Within r2SCAN+U, the (010) surface of Ca2MnTaO6 (P21/m) (ending in Ca2O2 over 2 O, from the bulk band edges) is found to have a surface ionization potential (IP) of 3.41 eV.
Within vdW-DF-cx, a (010) slab of orthorhombic SrZrSe3 (No. 62) (3.9 Å slab) is found to have a surface ionization potential (IP) of 6.00 eV.